Simulation summary

According to DFT-LDA, rutile GeO₂ [P4₂/mnm] has a unit cell volume of 55.20 Å³, a number of formula units Z of 2 and a volume per atom of 9.200 Å³.
According to vdW-DF-cx, PdGeTe₄ [P2/m] has a unit cell volume of 161.0 Å³ and a number of atoms in the cell of 6.
According to r2SCAN+U, Co₂Cs₂O₅ [Cmc2₁] has a unit cell volume of 750.2 Å³, a number of formula units Z of 4 and a volume per atom of 20.84 Å³.
At the r2SCAN meta-GGA level, Hg₆S₃SeTe₂ [C2/m] shows a unit cell volume of 579.1 Å³ and a number of formula units Z of 2.